First-principles data

Task: estimate the r2SCAN meta-GGA result for rhombohedral CeEuN2 [R-3m, rhombohedral].
Answer: unscreened free-electron (Drude) plasma energy 0.77 eV, minimum unscreened plasma energy over polarizations 0.59 eV, lowest plasmon excitation energy 12.91 eV, fraction of incident sunlight absorbed by an opaque specimen 69 %, luminous transmittance of a 10 nm thick film 47 % and hyperbolic bandwidth 0.00 eV

Task: estimate the r2SCAN meta-GGA result for tetragonal LaAgGa6 [P4/mmm, tetragonal].
Answer: unscreened free-electron (Drude) plasma energy 4.43 eV, minimum unscreened plasma energy over polarizations 3.43 eV, lowest plasmon excitation energy 13.40 eV, plasmonic FOM (−Re ε/Im ε) at 633 nm 0.06, fraction of incident sunlight absorbed by an opaque specimen 34 % and luminous transmittance of a 10 nm thick film 18 %